First-principles data

Bi3RuAl2O9 (space group P-3m1, trigonal); r2SCAN; cell volume (Z = 1) 169.7 Å³; volume per atom 11.31 Å³
Cs2HgSiTe4 (space group C2/c); r2SCAN+rVV10; cell volume (Z = 8) 2616 Å³